Simulation summary

Task: estimate the HSE result for BaSb2O6 (P-31m).
Answer: total spin moment 0.00 μB per formula unit